formula & symmetry & theory & NN Dy–H separation [angstrom] & NN Tm–H separation [angstrom] & NN Tm–Cl separation [angstrom] & NN Dy–Cl separation [angstrom] \\
\hline
TmDyH$_2$Cl$_4$ & P-6m2 & r2SCAN+rVV10 & 2.12 & 2.12 & 2.74 & 2.76 \\